Calculations on cubic Ba2BiTaO6 with DFT-r2SCAN yield a total energy with respect to the Pmm2 structure of -117.5 meV/atom.